Within HSE12s, NaLaHf2O6 in R3 is found to have a unit cell volume (hexagonal axes) of 396.4 Å³ and a number of formula units Z of 3.
Within DFT-PBE, MnCoGe in P4/nmm is found to have a conventional cell volume (Z = 2) of 81.12 Å³.
2H-SiC in P63mc was studied in PET-OMAD-S (machine-learned potential), where its unit cell volume equals 41.42 Å³ and its number of formula units Z equals 2.
In3GaO6 in R3 was studied in PET-MAD-S 1.6+D3(BJ) (machine-learned potential), where its unit-cell volume (hexagonal axes, 30 atoms) equals 353.6 Å³.
Within r²SCAN+rVV10, BaMg2Sb2 in P-3m1 is found to have a unit cell volume of 160.7 Å³ and a number of atoms in the cell of 5.
Ta5Ge3B in P63/mcm was studied in DFT (r2SCAN), where its conventional cell volume (18 atoms) equals 272.5 Å³.
magnesium phosphide in C2/m was studied in SevenNet-0 (machine-learned potential), where its volume of the conventional unit cell equals 605.6 Å³ and its number of formula units Z equals 6.
Within r²SCAN+rVV10, ZnBeSe2 in Pna21 is found to have a unit-cell volume of 313.0 Å³, a number of formula units Z of 4 and a volume per atom of 19.56 Å³.
bcc metallic lithium was studied in DFT-PBEsol, where its unit cell volume equals 40.24 Å³ and its number of atoms in the cell equals 2.
Within r²SCAN+rVV10, La12Ni3Zn4 in R3 is found to have a unit cell volume (hexagonal axes, Z = 3) of 1598 Å³ and a volume per atom of 28.04 Å³.
Within r²SCAN+D3(BJ)-ATM, SrInAlTe4 in P4/nbm is found to have a unit cell volume (Z = 2) of 489.5 Å³.
cubic lithium antimonide was studied in PET-OMat-S+D3(BJ) (machine-learned potential), where its unit cell volume (16 atoms) equals 256.7 Å³.
Within DFT (r2SCAN), Mg2Cu4SiGeS6Se2 in Cm is found to have a unit-cell volume of 629.1 Å³ and a number of formula units Z of 2.
Within DFT (r2SCAN), VFeP in Pnma is found to have a cell volume V (Z = 4) of 135.2 Å³.
Within DFT (r2SCAN), PbMg2N2 in P-3m1 is found to have a cell volume V of 72.49 Å³, a number of formula units Z of 1 and a volume per atom of 14.50 Å³.
Within r²SCAN+rVV10, LiMg3CoO5 in R3m is found to have a unit cell volume (hexagonal axes, 30 atoms) of 267.6 Å³.
Within SOGGA, magnesium germanium nitride in R-3m is found to have a unit cell volume (hexagonal axes, 12 atoms) of 163.1 Å³.
K3SmGa3B12S12I in P6322 was studied in vdW-DF-cx, where its unit cell volume equals 1329 Å³ and its number of atoms in the cell equals 64.
Within DFT (r2SCAN), YFe5Ga7 in Imm2 is found to have a cell volume of 379.9 Å³ and a number of formula units Z of 2.
Cr2VO6 in P42/mnm was studied in DFT (r2SCAN), where its volume of the conventional unit cell equals 172.3 Å³ and its number of formula units Z equals 2.
Within r²SCAN+rVV10, NbSiCl8 in C2/m is found to have a unit-cell volume (40 atoms) of 1042 Å³.
Within HSE12, Ba4Te3O in Pm-3m is found to have a unit cell volume (8 atoms) of 315.1 Å³.
Ti3SiO in Cmcm was studied in DFT-PBEsol, where its unit cell volume (Z = 4) equals 253.9 Å³ and its volume per atom equals 12.69 Å³.
Within hybrid DFT (HSE06), Sb2S3 in R-3c (remark: doubtful: it relaxed to a cell whose proportions differ from the given one's by over 8%) is found to have a volume of the conventional unit cell (hexagonal axes) of 876.8 Å³, a number of atoms in the cell of 30 and a volume per atom of 29.23 Å³.